r²SCAN gives the (101) Zr4Al2S surface (I-42d) a surface energy of 1.60 J/m².